- Nb₃SiC in Cmcm: r2SCAN+rVV10 magnetic moment 0.00 μB/formula unit
- Hg2CuTi-type Ti₂CoSi: TASK (remark: another spin order may be lower) magnetic moment 3.0 μB/formula unit
- Zr5Ir3N in P4/mmm: r2SCAN net moment 0.00 μB/formula unit
- FeTe in Cmcm: r2SCAN net moment per formula unit 0.00 μB
- Ni3Ga3Ge4 in I4mm: r2SCAN net moment 0.00 μB/formula unit
- AgCuRhTiO₄ in Cm: r2SCAN+U net magnetic moment 0.06 μB/formula unit
- NaRh4As12 in Im-3: r2SCAN+rVV10 magnetic moment per formula unit 0.00 μB
- KSbTe₂ in P6₃/mmc: r2SCAN+rVV10 total spin moment per formula unit 0.00 μB
- ZnBe₂SeS₂ in Cmc2₁: r2SCAN+rVV10 M_tot per f.u. 0.00 μB
- Ce3In in Pm-3m: r2SCAN+rVV10 net moment per formula unit 4.45 μB
- Ti₂RuO₆ in Cmmm: r2SCAN net magnetic moment 0.02 μB per formula unit
- Hf₂RuTiO₈ in Cmmm: PBEsol (remark: another spin order may be lower) magnetic moment per formula unit 2.00 μB
- CuHg2GaS4 in I-42m: HSE06 magnetic moment 0.00 μB/formula unit
- AsTeO₄Br in Pnma: r2SCAN+rVV10 magnetic moment per formula unit 0.00 μB
- Cu₂MnO₄ in Cmmm: r2SCAN total magnetic moment 1.00 μB per formula unit
- RhCo in P-6m2: PBEsol net magnetisation 2.36 μB per formula unit